First-principles data

trigonal ZnCoPb₂O₂Se₂ [#156] by HISS (remark: not the ground state) -> conventional cell volume 165.2 Å³, number of atoms in the cell 8, volume per atom 20.65 Å³
trigonal TaHf₃S₅Te₃ [#156] by r²SCAN+rVV10 -> conventional cell volume 294.5 Å³, number of atoms in the cell 12
Rh3H8 [Pm-3m] by DFT-PBEsol -> conventional cell volume (11 atoms) 72.27 Å³
Sc4InSnC2 [P-6m2] by GAM -> conventional cell volume 149.6 Å³, number of formula units Z 1